First-principles data

crystal  space group  method  remark  magnetic moment [Bohr magnetons per atom]
PrAg2Al3  P6/mmm  PBEsol  4f moments left out  0.0
Ta<sub>2</sub>TiVO<sub>8</sub>  Cmmm  HISS  -  0.2
La5In2Sn2  Cmce  r2SCAN  -  0.2
WSi<sub>2</sub>O<sub>7</sub>  P4<sub>2</sub>/mmc  r2SCAN+rVV10  -  0.0
HoNiGa<sub>4</sub>  Cmcm  r2SCAN  4f moments left out  0.0
TiVC<sub>2</sub>  Fd-3m  r2SCAN  -  0.0
Ca<sub>3</sub>SCl  P-3m1  vdW-DF3-opt2  -  0.0
HfTe  I4<sub>1</sub>md  r2SCAN  -  0.0